r2SCAN gives bromapatite (Ca5(PO4)3Br) (remark: without LO-TO splitting) a maximum zone-center phonon frequency (no LO-TO splitting) of 1141 cm⁻¹.

r2SCAN gives BaIn2(P2O7)2 (C2/c) (remark: without LO-TO splitting) a maximum zone-center phonon frequency (no LO-TO splitting) of 1230 cm⁻¹.